Simulation summary

rhombohedral K2LiGa3F12 (R-3m) was studied in r2SCAN, where its energy above hull equals 27 meV/atom, its cohesive energy equals 4.24 eV/atom and its density equals 3.38 g/cm³.
Within r2SCAN+rVV10, rhombohedral YCuS2 (R-3m) is found to have an energy above hull of 137 meV/atom, a cohesive energy of 5.15 eV/atom and a density of 3.58 g/cm³.
Within r2SCAN, orthorhombic Mg2PaOsO8 (Cmmm) is found to have an energy above hull of 35 meV/atom, a cohesive energy of 5.87 eV/atom, a density of 6.94 g/cm³ and a formation energy with spin-orbit coupling of -2.493 eV/atom.
orthorhombic Cs2MnS2 (Ibam) was studied in r2SCAN+rVV10, where its energy above hull equals 0.0 meV/atom, its cohesive energy equals 3.60 eV/atom and its density equals 4.01 g/cm³.
monoclinic MnV2Br6 (C2/m) was studied in r2SCAN+U+rVV10, where its energy above hull equals 0.0 meV/atom and its density equals 4.51 g/cm³.
Within r2SCAN+rVV10, Sr2Br3Cl (C2/m) is found to have an energy above hull of 46 meV/atom, a cohesive energy of 4.13 eV/atom and a density of 3.69 g/cm³.
Within r2SCAN+U, tetragonal vanadium dioxide (VO2) (I4/m) is found to have an energy above hull of 60 meV/atom and a density of 3.82 g/cm³. In experiments on VO2 (P21/c), the density is 4.65 g/cm³.
monoclinic Na4CuAgAs2 (C2/m) was studied in r2SCAN, where its energy above hull equals 0.0 meV/atom, its cohesive energy equals 2.57 eV/atom and its density equals 3.96 g/cm³.
KNaFe2Cl8 (C2/m) was studied in r2SCAN+U+rVV10, where its energy above hull equals 25 meV/atom and its density equals 2.23 g/cm³.
Ca2Hf7O16 (R-3) was studied in r2SCAN, where its energy above hull equals 3 meV/atom, its cohesive energy equals 7.51 eV/atom, its density equals 8.64 g/cm³ and its formation energy with spin-orbit coupling equals -3.735 eV/atom. In the lab, it shows a density of 8.346 g/cm³ (powder).
monoclinic YPaSe4 (C2/m) was studied in r2SCAN+rVV10, where its energy above hull equals 25 meV/atom, its cohesive energy equals 5.43 eV/atom, its density equals 5.84 g/cm³ and its formation energy with spin-orbit coupling equals -1.779 eV/atom.
trigonal RbRhVCl6 (P312) was studied in r2SCAN+U+rVV10, where its energy above hull equals 44 meV/atom and its density equals 3.04 g/cm³.
NaVF3 (Pnma) was studied in r2SCAN+U, where its energy above hull equals 0.0 meV/atom and its density equals 3.57 g/cm³.
Within r2SCAN+rVV10, rhombohedral Cu2ZrBr6 (R-3) is found to have an energy above hull of 33 meV/atom, a cohesive energy of 3.57 eV/atom and a density of 4.82 g/cm³.
monoclinic C16H22N8O (C2) was studied in r2SCAN+rVV10, where its energy above hull equals 156 meV/atom, its cohesive energy equals 4.72 eV/atom and its density equals 1.33 g/cm³.
monoclinic CaMnF6 (C2/m) was studied in r2SCAN+U, where its energy above hull equals 6 meV/atom and its density equals 2.86 g/cm³. In experiments on CaMnF6 (LiSbF6 type, R-3), the density is 3.07 g/cm³ (powder, X-ray density).